Q: What does HSE06 hybrid DFT give for La3Ga5SnO14 in P321?
A: The unit cell volume is 306.7 Å³ and the number of formula units Z is 1.

Task: estimate the r2SCAN+SOC result for PdCd2Au in Fmmm.
Answer: unit cell volume (16 atoms) 283.5 Å³

Q: What does r2SCAN+D4 give for Au6SeS2 in P42/nnm?
A: The volume of the unit cell is 457.6 Å³ and the number of atoms in the cell is 18.

Q: What does r2SCAN meta-GGA give for ScCo4B4 in I41/acd?
A: The conventional cell volume (72 atoms) is 661.7 Å³ and the volume per atom is 9.190 Å³.

Task: estimate the r2SCAN meta-GGA result for DyYb in P-6m2.
Answer: unit-cell volume (2 atoms) 65.28 Å³ and volume per atom 32.64 Å³

Q: What does MACE-MPA-0 (machine-learned potential) give for YNbO4 in P-4m2?
A: The volume of the unit cell is 70.75 Å³ and the number of formula units Z is 1.

Q: What does MACE-MPA-0 (machine-learned potential) give for cubic Y2O3?
A: The volume of the unit cell is 1226 Å³ and the number of formula units Z is 16.

Q: What does HSE06 hybrid DFT give for ZrCr2SiC4 in P3m1?
A: The cell volume V (Z = 1) is 91.36 Å³.